First-principles data

* Ca2Y5Fe2 intermetallic (space group Cmce): r²SCAN energy above hull 117 meV/atom, cohesive energy 3.68 eV/atom, states at Fermi level 0.91 per eV per atom, unenhanced Sommerfeld coefficient 19.35 mJ/(mol K²), density 3.81 g/cm³
* Y2Mn17C2 (space group P1): r²SCAN energy above hull 29 meV/atom, cohesive energy 3.80 eV/atom, states at Fermi level 0.69 per eV per atom, unenhanced Sommerfeld coefficient 34.0 mJ/(mol K²), density 6.14 g/cm³
* Y4MgAgAl2 (space group R-3m): r²SCAN energy above hull 3 meV/atom, cohesive energy 3.89 eV/atom, states at Fermi level 0.73 per eV per atom, unenhanced Sommerfeld coefficient 13.76 mJ/(mol K²), density 4.58 g/cm³
* CsSrRhO3 (cesium strontium rhodium oxide) (space group C2/m): r²SCAN energy above hull 43 meV/atom, cohesive energy 4.50 eV/atom, states at Fermi level 0.30 per eV per atom, unenhanced Sommerfeld coefficient 4.32 mJ/(mol K²), density 5.69 g/cm³
* SrRhSn2 intermetallic (space group Cmcm): r²SCAN energy above hull 0.0 meV/atom, cohesive energy 4.12 eV/atom, states at Fermi level 0.43 per eV per atom, unenhanced Sommerfeld coefficient 4.08 mJ/(mol K²), density 7.26 g/cm³, formation energy with spin-orbit coupling -0.683 eV/atom
* Au3In2Sn2 intermetallic (space group C2/m): r²SCAN energy above hull 79 meV/atom, cohesive energy 3.22 eV/atom, states at Fermi level 0.39 per eV per atom, unenhanced Sommerfeld coefficient 6.44 mJ/(mol K²), density 10.59 g/cm³, formation energy with spin-orbit coupling -0.137 eV/atom
* ordered Mg0.5Hg0.5Se (space group R3m): r2SCAN+rVV10 isochoric heat capacity (50 K) 20.4 J/(mol K), isochoric heat capacity (100 K) 34.2 J/(mol K), isochoric heat capacity (200 K) 44.4 J/(mol K), isochoric heat capacity (298 K) 47.2 J/(mol K), isochoric heat capacity (600 K) 49.2 J/(mol K), isochoric heat capacity (1000 K) 49.6 J/(mol K)
* Sr2TiO4 (strontium titanium oxide) (space group P21/c): r²SCAN isochoric heat capacity (50 K) 30.1 J/(mol K), isochoric heat capacity (100 K) 74.2 J/(mol K), isochoric heat capacity (200 K) 119.0 J/(mol K), isochoric heat capacity (298 K) 140.7 J/(mol K), isochoric heat capacity (600 K) 163.8 J/(mol K), isochoric heat capacity (1000 K) 170.1 J/(mol K) [lab value: Sr2TiO4 (I4/mmm): heat capacity = 143.6 J/(mol K) (298.16 K)]
* ordered TiGe0.5Si0.5 (space group P21/m): r²SCAN energy above hull 15 meV/atom, cohesive energy 5.19 eV/atom, states at Fermi level 0.24 per eV per atom, unenhanced Sommerfeld coefficient 1.14 mJ/(mol K²), density 5.32 g/cm³
* GaAl2Te3 (gallium aluminum telluride) (space group C2/m): r2SCAN+rVV10 isochoric heat capacity (50 K) 56.4 J/(mol K), isochoric heat capacity (100 K) 95.4 J/(mol K), isochoric heat capacity (200 K) 128.4 J/(mol K), isochoric heat capacity (298 K) 139.2 J/(mol K), isochoric heat capacity (600 K) 147.0 J/(mol K), isochoric heat capacity (1000 K) 148.8 J/(mol K)
* Ni7As (nickel arsenide) (space group Fm-3m): r²SCAN energy above hull 42 meV/atom, cohesive energy 4.48 eV/atom, states at Fermi level 0.89 per eV per atom, unenhanced Sommerfeld coefficient 16.88 mJ/(mol K²), density 9.27 g/cm³
* LaAg12 intermetallic (space group I4/mmm): r²SCAN energy above hull 24 meV/atom, cohesive energy 3.02 eV/atom, states at Fermi level 0.31 per eV per atom, unenhanced Sommerfeld coefficient 9.4 mJ/(mol K²), density 9.53 g/cm³
* Tb2AuAl6Si4 (terbium gold aluminum silicide) (space group R-3m): r²SCAN (remark: 4f levels left out) energy above hull 0.0 meV/atom, states at Fermi level 0.22 per eV per atom, unenhanced Sommerfeld coefficient 6.8 mJ/(mol K²), density 5.13 g/cm³, formation energy with spin-orbit coupling -0.447 eV/atom
* Zr2Pd4Zn3 intermetallic (space group C2/m): r²SCAN energy above hull 27 meV/atom, cohesive energy 4.20 eV/atom, states at Fermi level 0.35 per eV per atom, unenhanced Sommerfeld coefficient 7.38 mJ/(mol K²), density 9.36 g/cm³
* La6As5Te (space group C2/m): r2SCAN+rVV10 energy above hull 0.0 meV/atom, cohesive energy 5.47 eV/atom, states at Fermi level 0.21 per eV per atom, unenhanced Sommerfeld coefficient 6.0 mJ/(mol K²), density 6.14 g/cm³, formation energy with spin-orbit coupling -1.872 eV/atom
* Zr2BiSb (zirconium bismuth antimonide) (space group P63/mmc): r2SCAN+rVV10 energy above hull 39 meV/atom, cohesive energy 4.97 eV/atom, states at Fermi level 0.37 per eV per atom, unenhanced Sommerfeld coefficient 3.44 mJ/(mol K²), density 8.36 g/cm³, formation energy with spin-orbit coupling -0.634 eV/atom